Calculated properties

Compound	Symmetry	Case	Theory	Result
In$_{5}$AsP$_{2}$SO$_{2}$	Pmm2	-	DFT-PBEsol	highest zone-center phonon frequency of the computed cell 505.7 cm^-1
Ba$_{2}$TiSnO$_{6}$	Fm$\bar{3}$m	-	DFT-r2SCAN	highest zone-center phonon frequency of the computed cell 755.0 cm^-1
Cs3Rb3TeSe5	P31m	1 + 1 superlattice	PET-OMat-S+D3(BJ) (machine-learned potential)	highest zone-center phonon frequency of the computed cell 238.9 cm^-1
Cs$_{2}$NiF$_{5}$	P4/mmm	-1.2% uniaxial strain along [001]	DFT-PBEsol	highest zone-center phonon frequency of the computed cell 569.2 cm^-1; largest single-site spin moment (m$_{max}$) 0.582 μB; strain energy E$_{s}$ 0.615 meV atom⁻¹; axial stress under uniaxial loading (tensile positive) -0.808 GPa
bismuth oxysulfide (Bi$_{2}$O$_{2}$S)	Pnnm	at 12 GPa	DFT-r2SCAN	highest zone-center phonon frequency of the computed cell 584.8 cm^-1